Calculated properties

DFT (r2SCAN) run on MgMnVS₄ (space group Imm2) finished: vib. entropy (50 K) = 11.9 J/(mol K), vib. entropy (100 K) = 49.0 J/(mol K), vib. entropy (200 K) = 126.7 J/(mol K), vib. entropy (298 K) = 186.2 J/(mol K), vib. entropy (600 K) = 301.0 J/(mol K), vib. entropy (1000 K) = 389.2 J/(mol K)